DFT results

| Compound | Symmetry | Method | Result |
|---|---|---|---|
| BaCo2Ga3Al6 | P6/mmm, No. 191 | r2SCAN | C11 174 GPa; C12 58.4 GPa; C13 43.8 GPa; C33 170 GPa; C44 72.7 GPa |
| HfZr2Ni2Pd2As4 | Pm, No. 6 | r2SCAN | C46 0.8 GPa |
| YSc3Zr2N6 | C2/m, No. 12 | r2SCAN | C44 167 GPa; C55 161 GPa; C66 163 GPa; C15 0.1 GPa; C25 -2.0 GPa; C35 2.1 GPa |
| MgPdAu2 | P4/mmm | r2SCAN | C11 187 GPa; C12 102 GPa; C13 117 GPa; C33 186 GPa; C44 75.1 GPa; C66 40.8 GPa |
| ZrTa2Si | Cmcm, No. 63 | r2SCAN | C44 85.2 GPa; C55 112 GPa; C66 84.8 GPa |
| teschemacherite (NH4HCO3) | - | r²SCAN+rVV10 | C44 5.2 GPa; C55 1.6 GPa; C66 16.4 GPa |
| BaPdZn | P-6m2, No. 187 | r2SCAN | C11 79.9 GPa; C12 49.3 GPa; C13 30.7 GPa; C33 60.3 GPa; C44 22.0 GPa |
| CaBi2MnO6 | R3, No. 146 | r²SCAN+U | C11 170 GPa; C12 129 GPa; C13 55.5 GPa; C33 123 GPa; C44 37.1 GPa; C14 -12.9 GPa |
| Ag2MgGaS4 | I-4, No. 82 | r2SCAN | C16 1.0 GPa |
| cubic Laves phase PrMg2 | - | r2SCAN | C11 58.9 GPa; C12 29.9 GPa; C44 26.4 GPa |
| FeCo3 | P-1, No. 2 | r2SCAN | C11 347 GPa; C12 134 GPa; C13 123 GPa; C22 330 GPa; C23 140 GPa; C33 339 GPa |
| Gd3NbO7 | Cmcm, No. 63 | r2SCAN | C11 289 GPa; C12 95.4 GPa; C13 124 GPa; C22 206 GPa; C23 63.9 GPa; C33 290 GPa |
| PF5 | P63/mmc | r²SCAN+rVV10 | C11 30.8 GPa; C12 10.4 GPa; C13 4.1 GPa; C33 36.1 GPa; C44 3.7 GPa |
| IrPt2Cu | Cmmm | r2SCAN | C44 148 GPa; C55 87.3 GPa; C66 144 GPa |
| LaPd5InP2 | P4/mmm | r2SCAN | C11 198 GPa; C12 99.0 GPa; C13 126 GPa; C33 182 GPa; C44 59.9 GPa; C66 35.2 GPa |
| SiS2 | P21/c | r²SCAN+rVV10 | C46 -4.3 GPa |
| kyawthuite (BiSbO4) | C2/c, No. 15 | r2SCAN | C44 62.1 GPa; C55 69.9 GPa; C66 62.9 GPa; C15 -16.4 GPa; C25 -10.9 GPa; C35 -33.0 GPa |
| Ba3MgFe2O9 | P-3m1, No. 164 | r²SCAN+U | C11 236 GPa; C12 75.1 GPa; C13 56.1 GPa; C33 248 GPa; C44 69.1 GPa; C14 22.4 GPa |
| Ti5Mo | P-1, No. 2 | r2SCAN | C45 -2.4 GPa; C46 1.8 GPa; C56 4.4 GPa |
| NaCu(SO4)F | C2/c, No. 15 | r2SCAN | C44 20.4 GPa; C55 20.2 GPa; C66 19.7 GPa; C15 3.7 GPa; C25 -8.7 GPa; C35 -17.6 GPa |
| VFe2B4 | Immm, No. 71 | r2SCAN | C44 192 GPa; C55 219 GPa; C66 215 GPa |
| C9H15NO7S | P1, No. 1 | r²SCAN+rVV10 | C24 3.7 GPa; C25 -1.1 GPa; C26 1.2 GPa; C34 4.3 GPa; C35 -1.6 GPa; C36 -0.3 GPa |
| Sr2Cu2S3 | C2/m, No. 12 | r2SCAN | C11 98.2 GPa; C12 14.8 GPa; C13 47.6 GPa; C22 136 GPa; C23 60.0 GPa; C33 104 GPa |
| CdBeSe2 | Pmc21 | r2SCAN | C11 93.5 GPa; C12 42.8 GPa; C13 32.4 GPa; C22 110 GPa; C23 44.4 GPa; C33 124 GPa |